First-principles data

With DFT (r2SCAN), we obtain for orthorhombic In2RhBa (space group Cmcm, no. 63) a superconducting gap Δ of 0.017 meV, a London magnetic penetration depth of 60 nm, a superconducting coherence length of 5300 nm, a phonon-enhanced Sommerfeld coefficient of 5.7 mJ/(K² mol of formula units), a N_↑(EF) + N_↓(EF) of 0.44 per eV per atom and a ħω_p of 3.9 eV. Calculations on orthorhombic RhTiSi (space group Pnma, no. 62) with DFT (r2SCAN) yield a superconducting gap Δ of 0.96 meV, a spread in the pairing gap Δ of 33 %, a London magnetic penetration depth of 95 nm, a superconducting coherence length of 28 nm, a phonon-enhanced Sommerfeld coefficient of 9.9 mJ/(K² mol of formula units) and a N_↑(EF) + N_↓(EF) of 0.82 per eV per atom.